Zn2Lu2AlGaSe2Te6 [P1] | HSE06 | mass per unit volume 5.430 g/cm^3 | nearest-neighbor distance averaged over all atoms 2.568 Å | cell parameter a 7.693 Å | b 7.746 Å | length of lattice vector c 8.371 Å | average bond length from Al to its 4 closest atoms 2.575 Å